First-principles data

1. VC$_{10}$N$_2$H$_8$F$_3$ [I222]: r2SCAN+rVV10 calculated minimum direct band gap 1.15 eV
2. Cs2 Na1 Nb1 Se4 [I$\bar{4}$2m]: DFT (LDA) volume per atom 31.8 Å^3/atom
3. MnZrF6 [C2/m]: r2SCAN+U+rVV10 minimum Zr–F interatomic distance 2.01 Å, minimum Mn–F interatomic distance 2.06 Å
4. β-PtO2 [Pnnm]: r2SCAN+rVV10 rigidity modulus 98 GPa, modulus of elasticity 260 GPa